Simulation summary

trigonal MgZn2Se3 [P3m1] / PBEsol / unit cell volume: 283.6 Å³ / number of atoms in the cell: 12 / volume per atom: 23.64 Å³
monoclinic Ca2AuO3 [C2/m] / SevenNet-l3i5 (machine-learned potential) / unit cell volume (Z = 2): 172.8 Å³